Computed values

With DFT-r2SCAN, we obtain for MgAgInGa [R3m] a N(E_F) of 0.26 per eV per atom.

With r2SCAN+rVV10, we obtain for Cu2HgSnTe2S2 [C2] a N(E_F) of 0.003 per eV per atom.